Calculated properties

Al6P5As (C2, monoclinic) | PET-OMAD-S (machine-learned potential) | unit cell volume (Z = 2): 500.1 Å³
Ta2V2Cr3W5Mo4 (I-42m, tetragonal) | MACE-MPA-0 (machine-learned potential) | unit cell volume: 483.3 Å³ | number of atoms in the cell: 32
CuNbVO6 (P1) | HSE06 | unit cell volume (Z = 1): 128.4 Å³
CsCrCl3 (C2/m, monoclinic) | PBEsol (remark: not the ground state) | unit cell volume (20 atoms): 541.8 Å³ | volume per atom: 27.09 Å³